First-principles data

[r2SCAN] Be2TaBO6 (Ibam, #72): density = 5.41 g/cm³, energy above competing phases = 130 meV/atom, cohesive energy = 6.70 eV/atom
[r2SCAN+rVV10] C14H13NO7 (P21, #4): formation energy = -0.3 eV/atom
[MS1] Ti4AgAl5 (P4/mmm) (remark: doubtful: it includes the strain energy of another functional's geometry): formation energy = -0.4 eV/atom
[r2SCAN] Ag6BiF12 (P-1, #2), (001) facet, outermost layer F, subsurface Ag and F: outer atoms move out from slab middle (F) = -0.89 Å
[r2SCAN] Sc2InIO8 (Cmmm, #65): field gradient Vzz (Sc) = -2.74 ×10²¹ V/m², field gradient's asymmetry (Sc) = 0.85, quadrupole coupling size (Sc) = 14.6 MHz, highest NQR line (Sc) = 2.88 MHz, field gradient Vzz (In) = -20.4 ×10²¹ V/m², field gradient's asymmetry (In) = 0.89
[r2SCAN with HSE06 band edges] CdP4 (P21/c, #14), C(P) center, Wyckoff position 4e (0.4, 0.6, 0.1), at the chemical potential limit most favorable to the defect: formation energy with Fermi level at valence band top (charge +1) = 2.42 eV, formation energy with Fermi level at valence band top (charge 0) = 2.03 eV, formation energy with Fermi level at valence band top (charge -1) = 2.12 eV
[HSE06] AlSnSbO6 (P-31c, #163), Si(Sb) center: transition level above valence band (0/-1) = 1.23 eV, transition level below conduction band (0/-1) = 2.33 eV
[r2SCAN] CaAg0.5Pt0.5Sb (Pnma, #62), randomly mixed alloy: mixing energy = 44.1 meV/atom, interaction parameter = 0.529 eV per shared site, density = 7.34 g/cm³, volume above Vegard's law = 0.0 %
[AM05] La2Pt3Zn2 (P21/m): density of states within about 0.4 eV of the Fermi level = 0.514 states/eV per atom
[r2SCAN+rVV10] CsBeTiTe3 (P21/m, #11): net magnetic moment = 0.2 μB/atom
[HSEsol] BaSr2Mg6N6 (P-31m, #162): theoretical band gap = 2.6 eV
[PBEsol] Ta2V2WMo (P4mm, #99): bulk modulus = 229 GPa
[HSE06] Cu3NbSe2S2 (Cmm2, #35), F(Se) center: transition level above valence band (+1/0) = 1.43 eV, transition level below conduction band (+1/0) = 0.89 eV
[r2SCAN+rVV10] P213 CoSi(110) on Ia-3 Dy2O3(110): shortest distance across = 1.68 Å, interface dipole = 2.87 eV
[r2SCAN+rVV10] C28H24Cu2N6O12 (P-1, #2): net magnetic moment = 0.0 μB/atom
[r2SCAN] CuPt2S4 (P2/m, #10), calculated at 300 K: median free path (heat carriers) = 120 nm, median speed (heat carriers) = 2.4 km/s, median lifetime (heat carriers) = 45 ps
[TASK] Co3Rh5 (P4/mmm, #123), lattice fixed to that of Co3Pd5: net magnetic moment = 1.4 μB/atom
[LDA] PtP (R-3m, #166), under biaxial strain of -4.5% in the (0001) plane: density of states within about 0.2 eV of the Fermi level = 0.443 states/eV per atom, mean Fermi velocity = 7.012 10⁵ m/s
[r2SCAN] CaTaO2N (Pmc21, #26): electron density of states mass = 0.83 m_e, effective density of conduction states at 300 K = 1.9e+19 per cm³, distance to the next conduction band = 0.14 eV, hole mass = 1.0 m_e, hole density of states mass = 4.4 m_e, effective density of valence states at 300 K = 2.3e+20 per cm³
[r2SCAN with HSE06 band edges] monoclinic HfO2, Cu(Hf) center (remark: further charges may be stable): zero phonon line (electron capture at charge -1) = 3.81 eV, relaxation energy (electron capture at charge -1) = 0.97 eV, mean phonon energy (electron capture at charge -1) = 51 meV, emission peak if radiative (electron capture at charge -1) = 2.83 eV, emission width at 300 K (electron capture at charge -1) = 0.60 eV
[r2SCAN+rVV10] KCuCm2Se4 (Cmcm): mean Bader charge (K) = 0.82 e, mean Bader charge (Cu) = 0.33 e, mean Bader charge (Cm) = 1.75 e, mean Bader charge (Se) = -1.16 e
[r2SCANh] zinc blende HgSe (F-43m, #216): Debye temperature = 148 K; vs observed: Debye temperature 151 K
[r2SCAN] luzonite-type In0.25Ga0.75P: powder d = 41.8 pm/V, largest d with pump and harmonic polarised alike = 57.1 pm/V, refractive index = 3.087, Miller ratio = 0.067 pm/V
[r2SCAN+rVV10] Au2SnO4 (P21, #4): density = 9.57 g/cm³, energy above competing phases = 67 meV/atom, cohesive energy = 4.07 eV/atom